crystal  space group  theory  remark  result
Ti2AsSe2  R-3m  DFT (r2SCAN)  -  volume of the conventional unit cell (hexagonal axes, 15 atoms) 311.6 Å³
Na2RbH3  Immm  MACE-MPA-0 (machine-learned potential)  -  volume of the conventional unit cell (Z = 2) 221.9 Å³
germanium monoxide  P4/nmm  DFT-LDA  -  volume of the conventional unit cell 52.92 Å³; number of atoms in the cell 4
Mg2Cu  Fm-3m  PET-OMat-S (machine-learned potential)  -  volume of the conventional unit cell (Z = 4) 245.4 Å³
Be2C3  Pnnm  DFT (PBEsol)  -  volume of the conventional unit cell (10 atoms) 80.59 Å³; volume per atom 8.059 Å³
CuKTe  Cmcm  r2SCAN+D3(BJ)-ATM  -  volume of the conventional unit cell 477.6 Å³; number of formula units Z 4; volume per atom 39.80 Å³
InAuSeTe  R3m  DFT (PBE)  -  volume of the conventional unit cell (hexagonal axes, 12 atoms) 385.8 Å³
mercury polonide  P3121  DFT (r2SCAN)  -  volume of the conventional unit cell 208.6 Å³; number of atoms in the cell 6
GaSi3N5  Pm  DFT (r2SCAN)  -  volume of the conventional unit cell 763.2 Å³; number of atoms in the cell 72
In4Sb3As  P-43m  DFT (PBEsol)  -  volume of the conventional unit cell (8 atoms) 264.3 Å³
Al2NP  P-6m2  rev-vdW-DF2  -  volume of the conventional unit cell (4 atoms) 81.19 Å³
MnFeAgO4  Imma  DFT (PBE)  not the ground state  volume of the conventional unit cell (28 atoms) 326.5 Å³
Co4YMg  F-43m  BEEF-vdW  -  volume of the conventional unit cell (Z = 4) 349.8 Å³
CoTiGeSi  Pmn21  DFT (r2SCAN)  -  volume of the conventional unit cell 107.1 Å³; number of atoms in the cell 8
NbSiBr7Cl  C2/m  r2SCAN+rVV10  -  volume of the conventional unit cell 1341 Å³; number of formula units Z 4; volume per atom 33.53 Å³
Ni8PtCo2  C2/m  EAM (force field)  -  volume of the conventional unit cell (22 atoms) 244.2 Å³; volume per atom 11.10 Å³
Al3Ag4  Cm  PET-MAD-S 1.6 (machine-learned potential)  -  volume of the conventional unit cell (14 atoms) 233.1 Å³
HfCs2Br4ClI  I4mm  vdW-DF-cx  -  volume of the conventional unit cell (18 atoms) 649.7 Å³; volume per atom 36.09 Å³
Ga5P3Sb2  R3m  MS0  -  volume of the conventional unit cell (hexagonal axes) 706.0 Å³; number of atoms in the cell 30
Sc2SbS  P-6m2  DFT-LDA  -  volume of the conventional unit cell 81.68 Å³; number of formula units Z 1
CuBSTe  I212121  PET-OMat-S (machine-learned potential)  -  volume of the conventional unit cell 284.3 Å³; number of atoms in the cell 16; volume per atom 17.77 Å³
SnGeO4  Pmn21  MACE-MPA-0+D3(BJ) (machine-learned potential)  -  volume of the conventional unit cell (12 atoms) 131.4 Å³
ScCuGe2  Cmcm  DFT (r2SCAN)  -  volume of the conventional unit cell 271.8 Å³; number of formula units Z 4
aluminum arsenide  P42/mnm  DFT (PBEsol)  -  volume of the conventional unit cell 192.4 Å³; number of formula units Z 4